Calculated properties

## AgCu₃I₄ (space group #62)
HSE06+D3 results
unit cell volume (32 atoms): 886.4 Å³
volume per atom: 27.70 Å³